formula, space group, functional, result
Os4GeSi7, "Cc, monoclinic", DFT-r2SCAN, volume of the conventional unit cell 688.8 Å³; number of formula units Z 4
LaCu, "Pnma, orthorhombic", DFT (LDA), volume of the conventional unit cell (Z = 4) 179.5 Å³; volume per atom 22.44 Å³
SrHfPtAu2, "Pmma, orthorhombic", DFT-r2SCAN, volume of the conventional unit cell (Z = 16) 1754 Å³
Cs3Ag2I, "P4/mmm, tetragonal", rev-vdW-DF2, volume of the conventional unit cell (6 atoms) 277.2 Å³; volume per atom 46.19 Å³
BaCo2SnN2, "Pmmn, orthorhombic", DFT-r2SCAN, volume of the conventional unit cell (Z = 2) 232.9 Å³
BaIrAlO6, P-31c, DFT-r2SCAN, volume of the conventional unit cell 256.2 Å³; number of formula units Z 2; volume per atom 14.24 Å³
SnSi3Ge3C, "Cm, monoclinic", GFN1-xTB (tight binding), volume of the conventional unit cell 326.6 Å³; number of atoms in the cell 16; volume per atom 20.41 Å³
tetragonal LLTO (LiLaTi2O6), -, DFT-PBE, volume of the conventional unit cell 118.2 Å³; number of formula units Z 1; volume per atom 11.82 Å³
half-Heusler TiCoSb, "F-43m, cubic", MACE-MPA-0 (machine-learned potential), volume of the conventional unit cell (Z = 4) 203.8 Å³; volume per atom 16.98 Å³
Li4CuGa3, "R3m, rhombohedral", DFT-r2SCAN, volume of the conventional unit cell (hexagonal axes) 334.6 Å³; number of atoms in the cell 24; volume per atom 13.94 Å³
CaMg3(CO3)4, R32, DFT-r2SCAN, "volume of the conventional unit cell (hexagonal axes, 60 atoms) 608.4 Å³"
Ba2Sn2HfZr3O12, "Cm, monoclinic", DFT-PBE, volume of the conventional unit cell (40 atoms) 599.7 Å³
YAuSTe, "R-3m, rhombohedral", rev-vdW-DF2, volume of the conventional unit cell (hexagonal axes) 637.4 Å³; number of formula units Z 6
BiTaO3S, "Cmcm, orthorhombic", DFT-r2SCAN, volume of the conventional unit cell 437.0 Å³; number of formula units Z 4
CaYIn, "P63/mmc, hexagonal", DFT-r2SCAN, volume of the conventional unit cell (6 atoms) 175.0 Å³; volume per atom 29.16 Å³
rock-salt InP, "Fm-3m, cubic", PET-OMAD-S (machine-learned potential), volume of the conventional unit cell (8 atoms) 162.9 Å³
Zr2NbTi3Ge2Si, "Amm2, orthorhombic", DFT-r2SCAN, volume of the conventional unit cell (18 atoms) 311.9 Å³
YZr2N3, I4/mmm, DFT-PBEsol, volume of the conventional unit cell 150.1 Å³; number of formula units Z 2; volume per atom 12.51 Å³
Sr2CaNi3Si6, "C2/m, monoclinic", DFT-r2SCAN, volume of the conventional unit cell (24 atoms) 442.8 Å³
SnAsBr, I41/a, r2SCAN+rVV10, volume of the conventional unit cell (Z = 16) 1506 Å³; volume per atom 31.38 Å³
Ga2AlNAs2, P3m1, r2SCAN+SOC, volume of the conventional unit cell (Z = 1) 113.2 Å³
In2GaAlO6, "R3, rhombohedral", SevenNet-0 (machine-learned potential), "volume of the conventional unit cell (hexagonal axes, 30 atoms) 331.9 Å³"
AlBP2, "P3m1, trigonal", DFT-PBEsol, volume of the conventional unit cell (Z = 1) 63.03 Å³; volume per atom 15.76 Å³
LuBiSe3, P21/m, r2SCAN+rVV10, volume of the conventional unit cell 284.9 Å³; number of formula units Z 2; volume per atom 28.49 Å³